Simulation summary

formula & symmetry & system & method & result & expt. \\
\hline
antifluorite K$_{2}$Se & - & - & DFT-PBEsol & lowest optical phonon at the zone centre (negative if imaginary) 121.7 cm⁻¹; mean lattice thermal conductivity at 300 K 2.865 W/(m K); mean lattice thermal conductivity at 300 K with a single isotope of each element 2.898 W/(m K) & - \\
wurtzite AlP & - & - & DFT-PBEsol & lowest optical phonon at the zone centre (negative if imaginary) 97.84 cm⁻¹; mean electronic relative permittivity 8.409 & AlP (F-43m): electronic permittivity = 7.5 (300 K) \\
HfPtSi & F-43m & - & DFT-PBEsol & lowest optical phonon at the zone centre (negative if imaginary) 183.9 cm⁻¹; mean electronic relative permittivity 15.31; long-wavelength refractive index (mean over directions) 3.913; birefringence (extraordinary less ordinary index) 0.000 & - \\
GaInN2 & P3m1 & - & DFT-PBEsol & lowest optical phonon at the zone centre (negative if imaginary) 105.0 cm⁻¹; mean lattice thermal conductivity at 300 K 82.61 W/(m K); lattice thermal conductivity across the c axis at 300 K 89.79 W/(m K); mean lattice thermal conductivity at 300 K with a single isotope of each element 86.74 W/(m K) & - \\
B2 PdCu & Pm-3m & -1.2% biaxial strain in the (001) plane & MEAM (force field) & lowest optical phonon at the zone centre (negative if imaginary) 173.5 cm⁻¹ & - \\
LiHgAs & F-43m & - & PET-OMat-S (machine-learned potential) & lowest optical phonon at the zone centre (negative if imaginary) 106.2 cm⁻¹ & - \\
GaSe & - & sheet, +2.25% biaxial strain in its plane & DFT-r2SCAN & lowest optical phonon at the zone centre (negative if imaginary) 55.66 cm⁻¹ & - \\
Pt$_{2}$CuIn & P4/mmm & - & DFT-r2SCAN & lowest optical phonon at the zone centre (negative if imaginary) 96.44 cm⁻¹ & - \\